Simulation summary

[r2SCAN meta-GGA] Y4PtS3 [Cmmm]: states at Fermi level with spin-orbit coupling = 0.51 per eV per atom, cohesive energy with spin-orbit coupling = 5.79 eV/atom
[r2SCAN with HSE06 band edges] Cu3POSe3 [Cm], interstitial H, in the growth that favours it most: formation energy with Fermi level at valence band top (charge +1) = 1.02 eV, formation energy with Fermi level at valence band top (charge -1) = 2.20 eV
[r2SCAN meta-GGA] AlSiP [R3m]: band gap's slope at 300 K (by vibrations at a fixed lattice) = -0.31 meV/K, band gap's zero point shift (by vibrations at a fixed lattice) = -92 meV, band gap's shift at 300 K (by vibrations at a fixed lattice) = -149 meV
[r2SCAN meta-GGA] beryllium/AlGaN2 (10-10) contact: interface energy = -0.45 J/m²
[r2SCAN meta-GGA] KZn2BO3Cl2 [R32, #155]: powder d = 0.42 pm/V, largest d with pump and harmonic polarised alike = 0.60 pm/V, Miller ratio = 0.152 pm/V
[HISS] LuSbO4 [I4_1/a, #88], cell parameters taken from LaSbO4: lowest optical phonon at the zone centre (negative if imaginary) = 59.45 cm⁻¹
[v2-sregTM] delafossite CoPdO2 [R-3m, #166], +3.6% shear deformation between [11-20] and [1-100]: density of states within about 0.2 eV of the Fermi level = 0.143 states/eV per atom
[WC] TiBaAs2 [P6_3/mmc, #194]: formation energy = -0.92 eV/atom
[MS-B86bl] InZr2N [P6_3/mmc, #194]: density of states within about 0.4 eV of the Fermi level = 0.389 states/eV per atom
[HSE06 hybrid DFT] Al3InAs4 [P-43m, #215], carbon replacing arsenic (CAs): transition level above valence band (0/-1) = 0.09 eV, transition level below conduction band (0/-1) = 2.09 eV
[HSE06 hybrid DFT] Li4O18 [P2_1/c, #14]: electronic permittivity = 3.04, refractive index = 1.74, birefringence = 0.263, reflectance below the gap = 0.074, electronic polarisability = 30.1 Å³ per formula unit
[HISS] Co2Ir [P-6m2, #187], (11-20) surface plane, film thickness 3.9 Å (remark: not the ground state; doubtful: the run may have ended in a false, metastable or unconverged electronic or spin state): spin polarisation near the Fermi level = 56.07 %, largest spin moment on one atom = 2.383 μB
[DD-r2SCANH] tetragonal TiBaO3: computed widest gap near the Fermi level = 3.675 eV, computed gap between filled and empty levels = 3.675 eV; vs experiment: band gap = 3.3 eV (n-type)
[DFT (PBEsol)] Sr2Li2CoO2S2 [I4/mmm]: lowest optical phonon at the zone centre (negative if imaginary) = 100.3 cm⁻¹
[r2SCAN with HSE06 band edges] BaMgF4 [Cmc21], Fe on Mg's site: transition level below conduction band (+3/+2) = 8.84 eV, transition level below conduction band (+2/+1) = 8.15 eV, transition level above valence band (+1/0) = 4.94 eV, transition level below conduction band (+1/0) = 4.37 eV
[r2SCAN meta-GGA] CoCrTaTi [F-43m, #216]: electrons per atom (filled shells, Co 3d) = 7.8, band centre from the Fermi level (filled shells, Co 3d) = -2.51 eV
[HSE06 hybrid DFT] paraelectric Al2BaO4, -1.2% equibiaxial strain in (0001): computed smallest direct gap = 5.866 eV, energy relative to the unstrained cell = 2.879 meV/atom, mean in-plane stress, positive in tension = -2.382 GPa; vs experiment: unstrained Al2BaO4 (P63): band gap = 5.8 eV (approximate)
[a thermal average over PBEsol's bands (fitted to HSE06's, with spin-orbit coupling)] SnMgP2 [I-42d, #122]: holes' conductivity mass on HSE06's bands = 0.660 mₑ
[r2SCAN meta-GGA] AgCuS2 [Pmmm]: field gradient Vzz (S) = 4.44 ×10²¹ V/m², field gradient's asymmetry (S) = 0.60, quadrupole coupling size (S) = 7.45 MHz, highest NQR line (S) = 3.94 MHz
[r2SCAN meta-GGA] BiAuTi6 [Pm-3, #200]: sizes of spin moments (with spin-orbit coupling, Ti) = 0.35 μB
[r2SCAN meta-GGA] Cd2SiTe4 [I-42m, #121]: formation energy = -0.36 eV/atom
[r2SCAN+rVV10] DyTlP2Se6 [P2_1, #4]: bulk over shear modulus = 1.88, longitudinal sound speed = 2.95 km/s, transverse sound speed = 1.65 km/s, mean sound speed = 1.83 km/s, Debye temperature = 185 K, minimum lattice thermal conductivity = 0.40 W/(m K)
[DFT (PBEsol)] AuLaBa2 [P4mm, #99], (110) surface plane, film thickness 5.5 Å: surface energy = 0.49 J/m2
[r2SCAN meta-GGA] B4PAsSb2 [I-42m, #121], +3% (001) biaxial strain, out-of-plane dimension fixed: energy relative to the unstrained cell = 24.28 meV/atom, mean in-plane stress, positive in tension = 8.030 GPa
[HSE06 hybrid DFT] CoOsCaC2 [I-4m2, #119] (remark: without LO-TO splitting): highest zone-center phonon frequency = 638 cm-1
[r2SCAN+rVV10] C16H13IN2O [P-1, #2]: distance to the next valence band = 0.00 eV
[DFT (PBEsol)] HgBaO2 [P6_3/mmc, #194]: computed smallest direct gap = 2.571 eV
[r2SCAN+rVV10] SrLaCuTe2S [Cmcm]: field gradient Vzz (Sr) = 1.63 ×10²¹ V/m², field gradient's asymmetry (Sr) = 0.97, quadrupole coupling size (Sr) = 12.0 MHz, highest NQR line (Sr) = 1.85 MHz, field gradient Vzz (La) = -4.99 ×10²¹ V/m², field gradient's asymmetry (La) = 0.14
[r2SCAN+U] Na2CaVO9P2 [Pnma, #62], 600 K: frequency below which heat is carried in 100 nm grains (50%) = 72 cm-1, frequency below which heat is carried in 100 nm grains (90%) = 257 cm-1
[r2SCAN meta-GGA] In2ZnSe4 [P-42m, #111], -2% equibiaxial strain in (001): lowest optical phonon at the zone centre (negative if imaginary) = 55.31 cm⁻¹
[r2SCAN+U] Ce2Rb5Cl12 [C2/m, #12]: site moments (Ce) = 0.54 μB
[r2SCAN meta-GGA] Co3Ta3C [Fd-3m, #227]: magnetisation = 0.55 T, spin polarisation at Fermi level = 0.0 %